{"formula": "amorphous Sb37Se63", "xc": "r2SCAN+rVV10", "remark": "a learned potential made the glass", "mass density [g/cm3]": 5.187, "average bond distance [Å]": 2.645, "E_form [eV per atom]": -0.161}